Calculated properties

Crystal; Symmetry; Method; Result
barium hafnium titanium oxide (Ba2HfTiO6); Fm-3m, #225; SevenNet-l3i5+D3(BJ) (machine-learned potential); "cell volume 548.3 Å³; number of formula units Z 4; volume per atom 13.71 Å³"
Ba3K3P2Sb; P-62m, #189; r2SCAN+rVV10; conventional cell volume (9 atoms) 313.9 Å³
Ba3GeS4; Pm-3m, #221; optB88-vdW; "cell volume V (8 atoms) 249.6 Å³; volume per atom 31.21 Å³"
tungsten titanium sulfide (WTiS4); Imma, #74; PET-OMAD-S (machine-learned potential); volume of the conventional unit cell (24 atoms) 418.6 Å³
intermetallic La2IrPtZn; P4/nmm, #129; r²SCAN; "volume of the unit cell 238.5 Å³; number of atoms in the cell 10"
titanium cadmium boride (Ti2Cd7B2); P-6m2, #187; r²SCAN; volume of the unit cell (Z = 1) 192.4 Å³
intermetallic Zn4NiCuGa2; P4/mmm, #123; GGA-PBEsol; "unit cell volume 109.7 Å³; number of atoms in the cell 8; volume per atom 13.71 Å³"
barium strontium indium nitride (Ba3SrIn4N4); I4mm, #107; r2SCAN+SOC; "conventional cell volume 556.8 Å³; number of atoms in the cell 24"
Mg6Rh5In; Immm; r²SCAN; "volume of the conventional unit cell 372.7 Å³; number of formula units Z 2"
Al4Ba2GaIn3Sr2; I4mm, #107; r²SCAN; "cell volume (24 atoms) 701.2 Å³; volume per atom 29.22 Å³"
intermetallic MgHfNi; P-62m, #189; GGA-PBEsol; unit cell volume (9 atoms) 148.7 Å³
LaFeO3; Pm-3m; GGA-PBEsol; "unit cell volume 55.19 Å³; number of atoms in the cell 5; volume per atom 11.04 Å³"
intermetallic Zr3Ag; Pm-3n, #223; r²SCAN; unit cell volume (Z = 2) 170.6 Å³
rhenium iron cobalt germanide (ReFeCoGe); F-43m, #216; HISS; "unit cell volume 197.3 Å³; number of formula units Z 4; volume per atom 12.33 Å³"
indium gallium nitride (InGa4N5); I-4m2, #119; GGA-PBEsol; "volume of the unit cell 242.5 Å³; number of formula units Z 2; volume per atom 12.12 Å³"
magnesium lead tin telluride (MgPb3Sn2Te6); C2/m, #12; r²SCAN; "unit-cell volume 783.5 Å³; number of atoms in the cell 24"